Simulation summary

1T-HfS2, O_S, in the growth regime where the defect forms most readily by r2SCAN+rVV10 with HSE06 band edges → formation energy with Fermi level in mid gap 0.56 eV
CuSi2P3 in Cc, vanadium on the copper site, in the growth regime where the defect forms most readily by r2SCAN with HSE06 band edges → formation energy with Fermi level in mid gap 1.73 eV
stannite-type Cu2CdSnTe4, Sb_Sn, in the growth regime where the defect forms most readily by r2SCAN+rVV10 with HSE06 band edges → formation energy with Fermi level in mid gap 0.75 eV
Ti2RhIrAs2 in Pm, V_Ir, 1b position, fractional coordinates 0.69, 0.5, 0.56, optimal growth conditions for forming the defect by r2SCAN with HSE06 band edges → formation energy with Fermi level in mid gap 1.60 eV
AcScF6 in R-3, V_F, in the growth regime where the defect forms most readily by r2SCAN with HSE06 band edges → formation energy with Fermi level in mid gap -1.72 eV
CaZrV2O8 in I-4m2, Vac_V, 2b position, fractional coordinates 0, 0, 0.5, optimal growth conditions for forming the defect by r2SCAN with HSE06 band edges → formation energy with Fermi level in mid gap 6.06 eV
MgTa2O6 in Pbcn, N_O, position 8d, fractional coordinates 0.24, 0.37, 0.42, growth limit with the lowest E_form for this defect by r2SCAN with HSE06 band edges → formation energy with Fermi level in mid gap 1.64 eV
calcite-type InBO3, C_O, in the growth regime where the defect forms most readily by r2SCAN with HSE06 band edges (remark: further charges may be stable) → formation energy with Fermi level in mid gap 4.13 eV
zircon-type ScAsO4 in I41/amd, Sc_i, in the growth regime where the defect forms most readily by r2SCAN with HSE06 band edges → formation energy with Fermi level in mid gap 4.34 eV
Li3BO3 in P21/c, V_O, Wyckoff 4e, fractional coordinates (0.47, 0.14, 0.4), defect formation energy minimized over allowed chemical potentials by r2SCAN with HSE06 band edges → formation energy with Fermi level in mid gap 1.61 eV
La2O2Se in P-3m1, Mg_La, in the growth regime where the defect forms most readily by r2SCAN with HSE06 band edges (remark: further charges may be stable) → formation energy with Fermi level in mid gap 1.61 eV
chalcopyrite AgAlSe2 in I-42d, interstitial H, in the growth that favours it most by r2SCAN with HSE06 band edges (remark: further charges may be stable) → formation energy with Fermi level in mid gap 1.72 eV